First-principles data

SrPdAuSn₂ [P4/nmm] by r²SCAN → enthalpy of formation -0.67 eV per atom
A15 Mo₃Pt [Pm3̄n] by r²SCAN → enthalpy of formation -0.11 eV per atom
CuTaNbTe₄ [Pm] by r²SCAN → enthalpy of formation -0.39 eV per atom
HfNbSi₄C₆ [Cm] by r²SCAN → enthalpy of formation -0.09 eV per atom
Ta₆CrAl [Pm3̄] by r²SCAN → enthalpy of formation -0.07 eV per atom
MgZr3C [Pm-3m] by GGA-PBEsol → enthalpy of formation -0.38 eV per atom
cesium vanadium trichloride (CsVCl₃) [P6₃/mmc] by rSCAN (remark: doubtful: it includes the strain energy of another functional's geometry) → enthalpy of formation -1.92 eV per atom
Si₂SeS₃ [P2₁] by r2SCAN+D4 → enthalpy of formation -0.74 eV per atom